monoclinic Ga2La5 in C2/c, no. 15, (100) face, thickness t = 8.0 Å by DFT-PBEsol => DOS within ~0.2 eV of EF 1.332 states/eV per atom
TiNb2Mn3 in P4/mmm, +3.6% uniaxial strain along [001] by DFT (LDA) (remark: doubtful: the average over energy may be far from the value at the Fermi level itself, and can even change the other way) => DOS within ~0.2 eV of EF 0.792 states/eV per atom
cubic AlOSc3 in Pm-3m, no. 221 by LAK => DOS within ~0.2 eV of EF 0.700 states/eV per atom
InCu in Pmma by DFT-HSE06 => DOS within ~0.2 eV of EF 0.214 states/eV per atom, mean carrier speed at the Fermi energy 11.40 10⁵ m/s
tetragonal Ni2RuSi5Ti2 in P4/mmm, no. 123 by DFT-HSE06 => DOS within ~0.2 eV of EF 0.348 states/eV per atom
tetragonal ordered Ta0.8Nb0.2Ir in P4/mmm, no. 123 by vdW-DF-cx => DOS within ~0.2 eV of EF 0.779 states/eV per atom
cubic AlCaF6 in Fm-3m, no. 225 by r2SCAN+D4 => DOS within ~0.2 eV of EF 1.410 states/eV per atom
trigonal CCoGaMo in P-3m1, no. 164 by DFT-PBEsol => DOS within ~0.2 eV of EF 0.413 states/eV per atom, isotropic shear modulus μ (Hill approximation) 97.37 GPa, isotropic Young's modulus in the Voigt–Reuss–Hill (VRH) scheme 252.1 GPa, stiffness matrix element C11 323.1 GPa, stiffness matrix element C12 97.62 GPa, stiffness matrix element C13 172.3 GPa
orthorhombic AuTa in Pmmn, no. 59 by DFT-PBEsol => DOS within ~0.2 eV of EF 0.476 states/eV per atom, mean carrier speed at the Fermi energy 4.306 10⁵ m/s, isotropic shear modulus μ (Hill approximation) 79.73 GPa, isotropic Young's modulus in the Voigt–Reuss–Hill (VRH) scheme 213.2 GPa, polycrystalline Poisson's ratio ν (Hill average) 0.337, polycrystalline longitudinal sound velocity 4.211 km s⁻¹
hexagonal CuGeSr in P-6m2, no. 187 by r2SCAN+SOC => DOS within ~0.2 eV of EF 0.564 states/eV per atom, mean carrier speed at the Fermi energy 5.121 10⁵ m/s
orthorhombic N3NbTaTi in Amm2, no. 38, cell parameters taken from TaNbVN3 by DFT-HSE06 => DOS within ~0.2 eV of EF 0.351 states/eV per atom
ReAu3Cu in C2/c, -1% biaxial strain in the (100) plane by N12 => DOS within ~0.2 eV of EF 0.944 states/eV per atom, spin polarisation near the Fermi level -6.96 %, largest atomic spin magnetic moment 0.660 μB
Zr2WTa3 in R-3m by DFT (LDA) => DOS within ~0.2 eV of EF 1.449 states/eV per atom
tetragonal ordered Si0.5Sn0.5 in P-4m2, no. 115 by DFT-PBEsol => DOS within ~0.2 eV of EF 0.080 states/eV per atom
rhombohedral KPrS2 in R-3m, no. 166 by DFT-r2SCAN (remark: doubtful: the cells may be in different spin or electronic states, so their differences needn't come from the stated change) => DOS within ~0.2 eV of EF 2.107 states/eV per atom, mean carrier speed at the Fermi energy 0.436 10⁵ m/s
tetragonal CuO2Sr by DFT-r2SCAN => DOS within ~0.2 eV of EF 0.174 states/eV per atom, mean carrier speed at the Fermi energy 6.910 10⁵ m/s
CdCoOS, thin (100)-oriented layer, ≈11-Å-thick layer with the outermost Cd substituted by Ca, indices in the ordered crystal's lattice basis by DFT-r2SCAN (remark: doubtful: the cells may differ in a second way, such as a distortion that only some of them made, so their differences needn't come from the stated change) => DOS within ~0.2 eV of EF 0.113 states/eV per atom, spin polarisation near the Fermi level -66.70 %, largest atomic spin magnetic moment 2.453 μB
trigonal AgAu2Sn2 in P-3m1, no. 164, cell parameters taken from Pd2AgSn2 by AM05 (remark: doubtful) => DOS within ~0.2 eV of EF 0.334 states/eV per atom
rhombohedral CGaZr2 in R3m, no. 160 by HISS => DOS within ~0.2 eV of EF 0.218 states/eV per atom, mean carrier speed at the Fermi energy 6.781 10⁵ m/s
orthorhombic Al3Zn3Zr2 in Pmmm, no. 47, +0.75% equibiaxial strain in (100) by DFT-r2SCAN => DOS within ~0.2 eV of EF 0.283 states/eV per atom, elastic strain energy 1.247 meV/atom, mean biaxial stress (tension positive) 1.700 GPa
tetragonal CuIrZnZr in I-4m2, no. 119, cell parameters taken from ZrIrPtZn by DFT-PBEsol => DOS within ~0.2 eV of EF 0.584 states/eV per atom, mean carrier speed at the Fermi energy 3.111 10⁵ m/s, free-carrier plasma energy averaged over all directions 3.153 eV, ab-plane unscreened plasma frequency 3.252 eV, free-carrier plasma energy in the c direction 2.945 eV, bulk resistivity × MFP, directional mean 17.19 10⁻¹⁶ Ω m²
orthorhombic HfNb5Pd2 in Immm, no. 71, +2% equibiaxial strain in (100) by WC => DOS within ~0.2 eV of EF 1.097 states/eV per atom
trigonal As2Cu2Y in P-3m1, no. 164 by LDA+U => DOS within ~0.2 eV of EF 0.428 states/eV per atom
tetragonal CuHfMoZr in P4mm, no. 99 by DFT-r2SCAN => DOS within ~0.2 eV of EF 0.853 states/eV per atom, mean carrier speed at the Fermi energy 3.971 10⁵ m/s, free-carrier plasma energy averaged over all directions 4.933 eV, ab-plane unscreened plasma frequency 4.995 eV, free-carrier plasma energy in the c direction 4.805 eV, bulk resistivity × MFP, directional mean 9.366 10⁻¹⁶ Ω m²
trigonal CoPd2PtSi5 in P3m1, no. 156, uniaxial strain ε = -1.5% along [0001] by DFT-PBEsol => DOS within ~0.2 eV of EF 0.411 states/eV per atom, elastic strain energy 1.025 meV/atom, uniaxial stress σ (positive in tension) -1.415 GPa
Bi2RuScO6 in P4/mmm, on the lattice of Bi2RuFeO6 by LDA+SOC => DOS within ~0.2 eV of EF 0.528 states/eV per atom
FeRh2Al in P4/mmm by PBEsol+SOC => DOS within ~0.2 eV of EF 0.665 states/eV per atom, largest atomic spin magnetic moment 3.123 μB, largest single-atom μ_orb (magnitude) 0.047 μB
tetragonal PrSbSc in I4/mmm, no. 139 by DFT-HSE06 => DOS within ~0.2 eV of EF 0.438 states/eV per atom, spin polarisation near the Fermi level 55.00 %, largest atomic spin magnetic moment 2.362 μB
hexagonal B2Ru3Y in P6/mmm, no. 191, cell parameters taken from URu3B2 by PBEsol+SOC => DOS within ~0.2 eV of EF 0.606 states/eV per atom
tetragonal CoCu2In in P4/mmm, no. 123, cell parameters taken from PdCu2In by DFT (LDA) => DOS within ~0.2 eV of EF 0.695 states/eV per atom, mean carrier speed at the Fermi energy 2.827 10⁵ m/s, spin polarisation near the Fermi level -16.75 %, largest atomic spin magnetic moment 0.137 μB
Ca3Pd2Sn3 in C2/m, (010) surface, 9.2 Å film by DFT-HSE06 => DOS within ~0.2 eV of EF 0.401 states/eV per atom
Hf2Co2Au in P4/mbm, (101) surface, 10.2 Å film by DFT-r2SCAN => DOS within ~0.2 eV of EF 0.756 states/eV per atom